r2SCAN run on La2NiZn3Ge4 (space group P-4m2) finished: density = 7.19 g/cm³
r2SCAN run on galena (PbS) finished: density = 7.45 g/cm³, energy above competing phases = -366 meV/atom, cohesive energy = 3.54 eV/atom [lab value: density = 7.5 g/cm³ (300 K), cohesive energy = 570 kJ/mol (heats of formation)]
r2SCAN+rVV10 run on amorphous 87HfO2–13ZrO2 (mol%) (remark: a learned potential made the glass) finished: density = 8.92 g/cm³
a learned potential run on amorphous Si61Al39 oxynitride with 23% N finished: density = 2.653 g/cm³, number density = 79.227 atoms/nm³, mean coordination of the cations = 4.094
r2SCAN run on PdO2 (space group Pbcn), spin polarisation off finished: density = 7.33 g/cm³, cohesive energy = 3.69 eV/atom [lab value: PdO2 (rutile, P42/mnm): density = 7.44 g/cm³ (powder, pycnometric)]
r2SCAN run on IrGa (space group C2/m), no spin finished: density = 15.55 g/cm³, cohesive energy = 5.42 eV/atom, states at Fermi level = 0.221 per eV per atom
r2SCAN run on LaIn2O4I (space group P4/mmm) finished: density = 6.293 g/cm³, mean distance to the nearest neighbour = 2.372 Å, lattice constant a = 3.992 Å, lattice constant c = 9.265 Å, mean distance from the In site to its 4 nearest neighbours = 2.131 Å
r2SCAN run on Cd4S3Te (space group Cmmm) finished: density = 6.269 g/cm³, mean distance to the nearest neighbour = 2.769 Å, lattice constant a = 7.978 Å, lattice constant b = 11.26 Å, lattice constant c = 3.973 Å, mean distance from the Cd site to its 6 nearest neighbours = 2.816 Å
r2SCAN run on PbSb3 (space group R-3m) finished: density = 7.296 g/cm³, mean distance to the nearest neighbour = 2.918 Å, lattice constant a = 8.773 Å, lattice constant c = 11.73 Å, mean distance from the Pb site to its 6 nearest neighbours = 3.214 Å
r2SCAN run on Ca2NiAg (space group Pnma) finished: density = 4.11 g/cm³, energy above competing phases = 22 meV/atom, cohesive energy = 3.11 eV/atom, states at Fermi level = 0.65 per eV per atom
r2SCAN+rVV10 run on ZnGaPO (space group Pca2_1) finished: density = 4.89 g/cm³, energy above competing phases = 125 meV/atom, cohesive energy = 3.77 eV/atom
r2SCAN+rVV10 run on Tl4SnS3 (space group P4/ncc) finished: density = 7.89 g/cm³ [lab value: density = 7.84 g/cm³ (tetragonal)]
r2SCAN run on TiSnSi (space group P4/nmm) finished: density = 5.90 g/cm³, energy above competing phases = 248 meV/atom, cohesive energy = 4.49 eV/atom, states at Fermi level = 0.68 per eV per atom
HSE06 run on Hg8Cd7PdO16 (space group P-1) finished: density = 8.65 g/cm³, energy above competing phases = 33 meV/atom
r2SCAN+rVV10 run on amorphous Ge17Se83 (remark: a learned potential made the glass) finished: density = 4.158 g/cm³, Young's modulus = 11.897 GPa, mean coordination = 2.343, mean bond length = 2.371 Å, formation energy = -0.068 eV/atom
r2SCAN+rVV10 run on amorphous 78.2HfO2–11.7Al2O3–10.1TiO2 (mol%) (remark: a learned potential made the glass) finished: density = 7.84 g/cm³